| Crystal | Symmetry | Method | r2SCAN-calculated energy of nondissociative adsorption of CH4 [eV] |
|---|---|---|---|
| (110)-oriented Zr2YN3 surface | I4/mmm | DFT-r2SCAN | -0.13 |